DFT results

formula & symmetry & functional & result & experiment \\
\hline
Hg$_3$ZnS$_4$ & P$\bar{4}$3m & r2SCAN+rVV10 & energy above hull 42 meV/atom; cohesive energy 2.41 eV/atom; density 6.92 g/cm³; formation energy with spin-orbit coupling -0.393 eV/atom & - \\
strontium tantalum oxynitride & Ama2 & r2SCAN meta-GGA & energy above hull 0.0 meV/atom; cohesive energy 6.72 eV/atom; density 8.00 g/cm³; formation energy with spin-orbit coupling -2.673 eV/atom & - \\
Sr$_2$LaWO$_6$ & C2/m & r2SCAN+U & energy above hull 79 meV/atom; density 6.54 g/cm³ & - \\
LiAuI$_6$ & P$\bar{1}$ & r2SCAN+rVV10 & energy above hull 30 meV/atom; cohesive energy 2.12 eV/atom; density 4.86 g/cm³; formation energy with spin-orbit coupling -0.340 eV/atom & - \\
Rb$_3$Bi$_2$Br$_3$Cl$_6$ & P321 & r2SCAN+rVV10 & energy above hull 51 meV/atom; cohesive energy 3.00 eV/atom; density 3.87 g/cm³; formation energy with spin-orbit coupling -1.522 eV/atom & - \\
alpha-bismuth(III) oxide & - & r2SCAN meta-GGA & energy above hull 0.0 meV/atom; cohesive energy 3.90 eV/atom; density 9.27 g/cm³; formation energy with spin-orbit coupling -1.111 eV/atom & cohesive energy 3.61 eV per atom (heats of formation), density 9 g/cm³ (bismite), formation enthalpy -577 kJ/mol (298 K) \\
Tl$_3$Pu$_3$HfTe$_8$ & R$\bar{3}$m & r2SCAN+rVV10 & energy above hull 22 meV/atom; cohesive energy 4.00 eV/atom; density 7.71 g/cm³; formation energy with spin-orbit coupling -0.960 eV/atom & - \\
Ba2Sr2Sb3 & C2/m & r2SCAN+rVV10 & energy above hull 66 meV/atom; cohesive energy 3.62 eV/atom; density 4.77 g/cm³; formation energy with spin-orbit coupling -1.227 eV/atom & - \\
Li$_2$NpN$_2$ & P$\bar{3}$m1 & r2SCAN meta-GGA & energy above hull 0.0 meV/atom; cohesive energy 4.52 eV/atom; density 7.93 g/cm³; formation energy with spin-orbit coupling -1.119 eV/atom & - \\
KAg$_5$Cl$_6$ & C2/m & r2SCAN meta-GGA & energy above hull 12 meV/atom; cohesive energy 2.81 eV/atom; density 4.84 g/cm³ & - \\
IrSbS4 & C2/m & r2SCAN+rVV10 & energy above hull 0.0 meV/atom; cohesive energy 4.22 eV/atom; density 5.87 g/cm³; formation energy with spin-orbit coupling -0.431 eV/atom & - \\
AcNiPuS$_4$ & P$\bar{1}$ & r2SCAN meta-GGA & energy above hull 70 meV/atom; cohesive energy 5.08 eV/atom; density 6.99 g/cm³; formation energy with spin-orbit coupling -1.751 eV/atom & - \\
CaMgSnCl$_6$ & P$\bar{3}$1c & r2SCAN+rVV10 & energy above hull 39 meV/atom; cohesive energy 3.75 eV/atom; density 2.80 g/cm³; formation energy with spin-orbit coupling -2.042 eV/atom & - \\
Ba$_4$AsNI$_2$ & P2/m & r2SCAN+rVV10 & energy above hull 60 meV/atom; cohesive energy 3.93 eV/atom; density 5.09 g/cm³; formation energy with spin-orbit coupling -1.468 eV/atom & - \\
Ag$_2$CuP$_2$O$_7$ & C2/c & r2SCAN meta-GGA & energy above hull 0.0 meV/atom; cohesive energy 4.63 eV/atom; density 4.67 g/cm³ & - \\
MnP$_2$O$_7$ & P$\bar{1}$ & r2SCAN+U & energy above hull 0.0 meV/atom; density 3.22 g/cm³ & - \\
C$_{13}$H$_{12}$N$_2$O$_4$ & P2$_1$ & r2SCAN+rVV10 & energy above hull 267 meV/atom; cohesive energy 5.04 eV/atom; density 1.54 g/cm³ & - \\
olivine-type lithium cobalt phosphate & - & r2SCAN+U & energy above hull 0.0 meV/atom; density 3.77 g/cm³ & - \\
AgBi2O3F & P21/m & r2SCAN+rVV10 & energy above hull 50 meV/atom; cohesive energy 3.86 eV/atom; density 8.77 g/cm³; formation energy with spin-orbit coupling -1.205 eV/atom & - \\
CsMn$_2$InBr$_6$ & C2/c & r2SCAN+U+rVV10 & energy above hull 90 meV/atom; density 4.02 g/cm³ & - \\
C$_{13}$H$_{11}$Cl$_2$CuN$_3$OS & P$\bar{1}$ & r2SCAN+rVV10 & energy above hull 259 meV/atom; cohesive energy 4.93 eV/atom; density 1.84 g/cm³ & - \\
LiFeW2O8 & C2/c & r2SCAN+U & energy above hull 0.0 meV/atom; density 7.11 g/cm³ & density 7.15 g/cm³ (X-ray density) \\
Cs3AtO4 & Imm2 & r2SCAN+rVV10 & energy above hull 33 meV/atom; density 5.54 g/cm³; formation energy with spin-orbit coupling -1.148 eV/atom & - \\
Tl$_4$HgBr$_6$ & P4/mnc & r2SCAN+rVV10 & energy above hull 0.0 meV/atom; cohesive energy 2.60 eV/atom; density 7.29 g/cm³; formation energy with spin-orbit coupling -0.800 eV/atom & - \\
Cd(HF$_2$)$_2$ & Fddd & r2SCAN meta-GGA & energy above hull 0.0 meV/atom; cohesive energy 3.35 eV/atom; density 4.42 g/cm³ & - \\
SrMg2MnH8 & P-3m1 & r2SCAN meta-GGA & energy above hull 0.0 meV/atom; cohesive energy 2.63 eV/atom; density 2.82 g/cm³ & - \\
BaPu(PO$_4$)$_2$ & C2/m & r2SCAN+U & energy above hull 55 meV/atom; density 5.15 g/cm³ & - \\
CsLi$_2$I$_3$ & Cmcm & r2SCAN+rVV10 & energy above hull 4 meV/atom; cohesive energy 2.90 eV/atom; density 3.89 g/cm³; formation energy with spin-orbit coupling -1.492 eV/atom & - \\
CaCu$_3$O(PO$_4$)$_3$ & P2$_1$/m & r2SCAN meta-GGA & energy above hull 91 meV/atom; cohesive energy 4.87 eV/atom; density 3.87 g/cm³ & - \\
weberite Na$_2$MgScF$_7$ & - & r2SCAN meta-GGA & energy above hull 10 meV/atom; cohesive energy 4.97 eV/atom; density 2.90 g/cm³ & - \\
Cs$_2$MgPu$_2$S$_6$ & C2/m & r2SCAN+rVV10 & energy above hull 30 meV/atom; cohesive energy 4.38 eV/atom; density 4.89 g/cm³; formation energy with spin-orbit coupling -1.739 eV/atom & - \\
La$_6$CrSn$_2$S$_{14}$ & P1 & r2SCAN meta-GGA & energy above hull 23 meV/atom; cohesive energy 5.13 eV/atom; density 4.64 g/cm³; formation energy with spin-orbit coupling -1.868 eV/atom & - \\